Crystal, Symmetry, Case, Method, Energy relative to the Amm2 order with 0% unlike pairs [meV/atom]
ordered Ti₃Te₀.₅S₀.₅, Amm2, "Amm2 chemical order, 67% hetero-pairs", DFT (PBEsol), 6.907